Simulation summary

* tetragonal barium tungstate: DFT-PBEsol cell volume V 394.4 Å³, number of formula units Z 4
* LaSb<sub>2</sub>O<sub>4</sub>Cl (space group #123): PET-OMat-S+D3(BJ) (machine-learned potential) volume of the unit cell (Z = 1) 132.0 Å³
* ZnGeSn<sub>2</sub>P<sub>4</sub> (space group #82): PET-MAD-S 1.6 (machine-learned potential) volume of the conventional unit cell (16 atoms) 372.7 Å³
* Ti9Se2 (space group Pbam): DFT-r2SCAN volume of the conventional unit cell 366.5 Å³, number of atoms in the cell 22
* zinc-blende beryllium selenide (space group #216): PET-OMat-S (machine-learned potential) unit cell volume (Z = 4) 138.9 Å³
* BaSrMgMoO6 (space group F-43m): r2SCANh unit-cell volume (40 atoms) 508.5 Å³
* LaRh<sub>3</sub>P (space group #99): DFT-r2SCAN unit cell volume (5 atoms) 86.70 Å³
* spinel ZnCr<sub>2</sub>Se<sub>4</sub>: DFT-HSE06 cell volume (Z = 8) 1175 Å³
* Ta3Si5C8 (space group P3m1): DFT-r2SCAN cell volume 189.2 Å³, number of atoms in the cell 16, volume per atom 11.82 Å³
* Ca<sub>5</sub>Al<sub>5</sub>Si<sub>3</sub>H<sub>2</sub> (space group #160): DFT-r2SCAN unit cell volume (hexagonal axes) 957.6 Å³, number of atoms in the cell 45
* Zr<sub>4</sub>CN<sub>3</sub> (space group #38): r2SCAN+SOC conventional cell volume (Z = 2) 202.0 Å³
* YTiN<sub>2</sub> (space group #143): DFT-r2SCAN unit-cell volume 1004 Å³, number of formula units Z 20, volume per atom 12.55 Å³
* ordered AgInS<sub>0.5</sub>Se<sub>1.5</sub> (space group #5): PET-MAD-S 1.6 (machine-learned potential) cell volume V (16 atoms) 428.8 Å³
* SrAuAs (space group #187): DFT-HSE06 unit cell volume (9 atoms) 224.0 Å³, volume per atom 24.89 Å³
* platinum monogermanide (space group #164): DFT-PBEsol conventional cell volume 156.4 Å³, number of atoms in the cell 8
* Sc<sub>2</sub>PbSb (space group #166): OFR2 volume of the unit cell (hexagonal axes, 12 atoms) 304.0 Å³, volume per atom 25.33 Å³
* indium nitride (space group #216): DFT-PBEsol unit cell volume (Z = 4) 124.2 Å³
* RbScO<sub>2</sub> (space group #129): vdW-DF-cx unit cell volume 139.0 Å³, number of formula units Z 2
* TiSnO<sub>4</sub> (space group #109): DFT-r2SCAN unit-cell volume (Z = 4) 270.5 Å³
* filled skutterudite CeFe4P12 (space group Im-3): BLYP unit cell volume (Z = 2) 503.9 Å³
* Cu3Ta7O19 (space group P63/m): r2SCAN+U volume of the unit cell 680.3 Å³, number of formula units Z 2
* Ta<sub>2</sub>V<sub>3</sub> (space group #69): DFT-PBEsol volume of the unit cell 298.6 Å³, number of formula units Z 4
* VFeB6 (space group Pmmn): DFT-r2SCAN unit cell volume 119.7 Å³, number of formula units Z 2, volume per atom 7.480 Å³
* SnHf2STeSe4 (space group P1, triclinic): rVV10 unit cell volume (9 atoms) 244.9 Å³
* NiPd<sub>2</sub>O<sub>5</sub> (space group #12): r2SCAN+U unit cell volume 374.7 Å³, number of atoms in the cell 32
* AgCd<sub>2</sub>GaSe<sub>4</sub> (space group #8): SevenNet-0+D3(BJ) (machine-learned potential) cell volume 427.9 Å³, number of atoms in the cell 16
* ScZrTc<sub>4</sub> (space group #164): DFT-r2SCAN unit cell volume (Z = 2) 202.7 Å³
* IrPdAl<sub>4</sub> (space group #12): DFT-PBEsol cell volume (Z = 2) 172.0 Å³
* BiCu<sub>24</sub>As<sub>7</sub>S<sub>32</sub> (space group #8): r2SCANh cell volume V (Z = 2) 2345 Å³
* Ti<sub>2</sub>Co<sub>2</sub>Pd (space group #127): DFT-r2SCAN volume of the conventional unit cell (10 atoms) 132.7 Å³, volume per atom 13.27 Å³
* TaTiMo (space group #107): DFT-r2SCAN cell volume 100.3 Å³, number of formula units Z 2
* Ru<sub>2</sub>VGe (space group #123): DFT-r2SCAN conventional cell volume (4 atoms) 53.72 Å³